Computed values

the Np-Pd-Al compound NpPd$_{5}$Al$_{2}$ (space group I4/mmm) was studied in PBEsol (remark: not the ground state), where its net spin moment equals 0.45 μB/atom.
BaAu2 (space group P6/mmm) was studied in r2SCAN+SOC (remark: The undoped crystal's own electrons and holes change the coefficient by 10 μV/K or more up to 10²¹ per cm³ at 300 K, up to 10²¹ at 600 K and up to 10²¹ at 900 K, and the second set's often at heavier doping and lower temperature too. Those values, of which some even have their sign reversed, hang on the overlap, and on giving electrons and holes the same relaxation time. r2SCAN can close a real gap. HSE06 gives these bands no gap), where its undoped Seebeck coefficient α at room temperature (scattering rate ∝ DOS) equals 9 μV/K, its undoped Seebeck coefficient α at 600 K (scattering rate ∝ DOS) equals 16 μV/K and its undoped Seebeck coefficient α at 900 K (scattering rate ∝ DOS) equals 19 μV/K.